DFT results

[r2SCAN with the coupling to phonons] AlCV2 MAX phase (P63/mmc): Sommerfeld coefficient γ in r2SCAN = 8.64 mJ/(mol K²) [experiment: Sommerfeld coefficient 9.08 mJ/(mol K²) (MAX phase, low-temperature heat capacity)]
[r2SCAN with the coupling to phonons] rock-salt ZrC (Fm-3m): Sommerfeld coefficient γ in r2SCAN = 0.73 mJ/(mol K²) [experiment: Sommerfeld coefficient 0.75 mJ/(mol K²) (B1 (NaCl type))]